Computed values

Task: estimate the r2SCAN+rVV10 result for GaInS3 (Cmc21, #36) (T = 600 K).
Answer: lattice thermal conductivity 2.7 W/(m K), k_L (no isotope scattering) 2.7 W/(m K), lattice thermal conductivity including grain-boundary scattering (100 nm grains) 1.7 W/(m K), thermal diffusivity due to phonons 1.5 mm²/s, volumetric heat capacity at constant volume 1.81 MJ/(m³ K) and C_v-weighted anharmonic phonon linewidth as % of frequency 4.5

Task: estimate the r2SCAN result for calcium tellurite (P21, #4) (T = 300 K).
Answer: lattice thermal conductivity 1.0 W/(m K), k_L (no isotope scattering) 1.0 W/(m K), lattice thermal conductivity including grain-boundary scattering (100 nm grains) 0.88 W/(m K), thermal diffusivity due to phonons 0.54 mm²/s, volumetric heat capacity at constant volume 1.92 MJ/(m³ K) and C_v-weighted anharmonic phonon linewidth as % of frequency 6.3

Q: What does r2SCAN give for AlCaHSi (P3m1, #156) (T = 300 K)?
A: The κ_L along a is 9.3 W/(m K), the b-axis lattice thermal conductivity is 9.3 W/(m K) and the κ_L along c is 6.6 W/(m K).

Task: estimate the r2SCAN+U result for MnO6TaW (P42nm, #102) (T = 600 K).
Answer: κ_L along a 3.6 W/(m K), b-axis lattice thermal conductivity 3.6 W/(m K) and κ_L along c 3.0 W/(m K)

Q: What does r2SCAN+rVV10 give for BeCd4Te5 (I-4, #82) (T = 300 K)?
A: The lattice thermal conductivity is 3.6 W/(m K), the k_L (no isotope scattering) is 3.7 W/(m K), the lattice thermal conductivity including grain-boundary scattering (100 nm grains) is 1.5 W/(m K), the thermal diffusivity due to phonons is 2.9 mm²/s, the volumetric heat capacity at constant volume is 1.24 MJ/(m³ K) and the C_v-weighted anharmonic phonon linewidth as % of frequency is 1.4.

Q: What does r2SCAN+U give for manganese metavanadate (C2/c, #15) (T = 300 K)?
A: The lattice thermal conductivity is 2.7 W/(m K), the k_L (no isotope scattering) is 2.7 W/(m K), the lattice thermal conductivity including grain-boundary scattering (100 nm grains) is 2.3 W/(m K), the thermal diffusivity due to phonons is 1.2 mm²/s, the volumetric heat capacity at constant volume is 2.18 MJ/(m³ K) and the C_v-weighted anharmonic phonon linewidth as % of frequency is 3.4.

Q: What does r2SCAN+rVV10 give for germanium(IV) sulfate (C2/c, #15) (T = 300 K)?
A: The lattice thermal conductivity is 2.9 W/(m K), the k_L (no isotope scattering) is 2.9 W/(m K), the lattice thermal conductivity including grain-boundary scattering (100 nm grains) is 2.3 W/(m K), the thermal diffusivity due to phonons is 1.4 mm²/s, the volumetric heat capacity at constant volume is 2.00 MJ/(m³ K) and the C_v-weighted anharmonic phonon linewidth as % of frequency is 2.8.

Task: estimate the r2SCAN result for BiCa2NZn (P4/mmm, #123) (T = 600 K) (remark: metallic, and in good metals electrons carry most of the heat; the lattice part leaves out scattering by electrons, so may be too high).
Answer: κ_L along a 1.7 W/(m K), b-axis lattice thermal conductivity 1.7 W/(m K) and κ_L along c 2.2 W/(m K)

Q: What does r2SCAN+rVV10 give for Ag2FeSe4Sn (Pmn21, #31) (T = 300 K)?
A: The lattice thermal conductivity is 0.73 W/(m K), the k_L (no isotope scattering) is 0.74 W/(m K), the lattice thermal conductivity including grain-boundary scattering (100 nm grains) is 0.59 W/(m K), the thermal diffusivity due to phonons is 0.48 mm²/s, the volumetric heat capacity at constant volume is 1.54 MJ/(m³ K) and the C_v-weighted anharmonic phonon linewidth as % of frequency is 5.6.

Q: What does r2SCAN give for HgHo2O4 (C2/m, #12) (T = 300 K)?
A: The κ_L along a is 5.7 W/(m K), the b-axis lattice thermal conductivity is 5.2 W/(m K) and the κ_L along c is 5.3 W/(m K).

Task: estimate the r2SCAN result for B2CaGeO6 (R-3, #148) (T = 300 K).
Answer: κ_L along a 15 W/(m K), b-axis lattice thermal conductivity 15 W/(m K) and κ_L along c 8.3 W/(m K)

Q: What does r2SCAN give for ScGa3N4 (Cm) (at 300 K)?
A: The κ_L along a is 61 W/(m K), the b-axis lattice thermal conductivity is 82 W/(m K) and the κ_L along c is 58 W/(m K).

Q: What does r2SCAN give for CrB-type tantalum monoboride (T = 600 K) (remark: metallic, and in good metals electrons carry most of the heat; by r2SCAN, their part is 81 W/(m K) at 300 K; the lattice part leaves out scattering by electrons, so may be too high)?
A: The κ_L along a is 52 W/(m K), the b-axis lattice thermal conductivity is 41 W/(m K) and the κ_L along c is 64 W/(m K).

Q: What does r2SCAN give for double perovskite lanthanum zinc titanate (T = 300 K)?
A: The lattice thermal conductivity is 3.2 W/(m K), the k_L (no isotope scattering) is 3.2 W/(m K), the lattice thermal conductivity including grain-boundary scattering (100 nm grains) is 2.3 W/(m K), the thermal diffusivity due to phonons is 1.2 mm²/s, the volumetric heat capacity at constant volume is 2.74 MJ/(m³ K) and the C_v-weighted anharmonic phonon linewidth as % of frequency is 3.8.

Task: estimate the r2SCAN result for dibarium silicide (Pnma, #62) (T = 300 K).
Answer: κ_L along a 1.0 W/(m K), b-axis lattice thermal conductivity 1.1 W/(m K) and κ_L along c 1.1 W/(m K)

Task: estimate the r2SCAN result for stannite Cu2GeHgS4 (I-42m, #121) (T = 300 K).
Answer: lattice thermal conductivity 1.7 W/(m K), k_L (no isotope scattering) 1.7 W/(m K), lattice thermal conductivity including grain-boundary scattering (100 nm grains) 1.1 W/(m K), thermal diffusivity due to phonons 0.88 mm²/s, volumetric heat capacity at constant volume 1.90 MJ/(m³ K) and C_v-weighted anharmonic phonon linewidth as % of frequency 3.6